Simulation summary

According to r2SCAN with HSE06 band edges, a vacant S site (Vac(S)) in BaAuSF [Cmme, No. 67] has a (2-/0) CTL above the VBM of 1.80 eV and a (2-/0) CTL below the CBM of 0.56 eV. At the OFR2 level, Ru7Al2 [P-3m1, No. 164] shows a net magnetic moment μ of 0.21 Bohr magnetons per atom. At the HSE06 level, CrS2 [R3m, No. 160] shows a calculated energy band gap of an isolated layer of 1.18 eV. According to GW (G0W0@r2SCAN), Si2STe2Se [Cm] has a calculated bandgap energy of 2.37 eV. According to r2SCAN, NiAlSn [F-43m, No. 216] has a 400–700 nm absorption cross section per volume of a sphere in water in the small-particle limit of 11 μm²/μm³ and a 700–1350 nm absorption cross section per volume of a sphere in water in the small-particle limit of 12 μm²/μm³. According to r2SCAN, SnZn3Se2Te2 [Amm2, No. 38] has a cell volume per atom of 27.5 A^3/atom. According to r2SCAN, PdGeF6 [P-31c, No. 163] (at T = 300 K) has a third-order force as a percentage of the second-order force for classical thermal displacements of 17, a 100 × τ_4ph⁻¹/τ_total⁻¹ for heat-carrying modes of 13 and a percent of lattice heat conduction due to interband phonon tunneling of 5. At the r2SCAN+rVV10 level, TaNi2Se3 [P2_1/m, No. 11] shows a net magnetic moment μ of 0.00 Bohr magnetons per atom. According to r2SCAN, BaSr5Ca6 [Immm, No. 71] has a ρλ product along the least favorable axis of 30.9 ×10⁻¹⁶ Ω m² and a current spin polarization of -5 %. According to PBEsol, Ta8MnMo [P-1, No. 2] (at a pressure of 7.5 GPa) has a frequency of the lowest Γ-point optical mode (negative values denote imaginary frequencies) of 113.7 cm⁻¹. At the HSE06 level, a N substitutional on S (N(S)) in SiSeS [P2_1/c, No. 14] shows a (-/0) CTL above the VBM of 0.99 eV and a (-/0) CTL below the CBM of 2.70 eV. At the r2SCAN level, the Zn2Ge2AsP3(100) surface [C2, No. 5] (outermost layer half a plane of AsP, subsurface ZnGe) shows an averaged surface energy E_surf of 0.91 J m⁻², a surface LUMO depth below the bulk conduction band minimum of 0.64 eV and an average isotropic surface stress (positive = tensile) of 1.2 N/m. According to r2SCAN, Ba2ScNbS6 [R-3m, No. 166] has an energy above hull (E_hull) of 45 meV atom⁻¹, a cohesive energy (E_coh) of 5.14 eV/atom and a crystal density of 4.09 g/cm^3. According to anisotropic Eliashberg theory in r2SCAN, ZrNb2C3 [P6_3/mmc, No. 194] has a superconducting transition temperature from anisotropic Eliashberg theory in r2SCAN, including any correction for spin-orbit coupling of 5.6 K. According to r2SCAN with spin–orbit coupling, half-Heusler LiAlSn has a split-off energy Δso of 0.47 eV, a spin splitting ΔEVB of 0.00 meV and a spin splitting of the conduction band of 0.00 meV. According to r2SCAN+rVV10, PdAgZn [I4mm, No. 107] has a cell volume per atom of 14.9 A^3/atom.